{"formula": "CsLu2CuTeSe3", "sg": "Cmcm", "xc": "r2SCAN+rVV10", "density ρ [g cm⁻³]": 6.96, "decomposition energy (negative if stable) [meV per atom]": 34, "cohesive energy per atom [eV atom⁻¹]": 4.68}
{"formula": "BeSnSb2", "sg": "I-42d", "xc": "r2SCAN+rVV10", "nearest-neighbour bond length d(Be–Sb) [Å]": 2.46, "nearest-neighbour bond length d(Sn–Sb) [Å]": 2.82}
{"formula": "Ti3C2Bi", "sg": "P63/mmc", "xc": "r2SCAN", "heat of formation [eV atom⁻¹]": -0.7}
{"formula": "Y3Ru2Tl", "sg": "P4/mmm", "xc": "r2SCAN", "mean net atomic charge of Y from Bader analysis [e]": 1.52, "mean net atomic charge of Ru from Bader analysis [e]": -1.75, "mean net atomic charge of Tl from Bader analysis [e]": -1.05}
{"formula": "Ca10Ge6F", "sg": "I-42m", "xc": "r2SCAN", "density of states at the Fermi level [per eV per atom]": 0.70}
{"formula": "FeRuIr2", "sg": "I4/mmm", "xc": "r2SCAN", "heat of formation [eV atom⁻¹]": -0.1}
{"formula": "TiSi2C3", "sg": "I-4m2", "case": "+0.75% uniaxial strain along [001]", "xc": "LDA", "energy difference ΔE with respect to the unstrained lattice [meV per atom]": 0.425, "uniaxial stress (tension positive) [GPa]": 1.890}
{"formula": "CaPdBi", "sg": "Pnma", "xc": "r2SCAN", "incompressibility [GPa]": 66}